Calculated properties

formula & symmetry & functional & volume of the conventional unit cell (hexagonal axes, Z = 3) [Å³] \\
\hline
NaTlO2 & R-3m & r2SCAN & 161.2 \\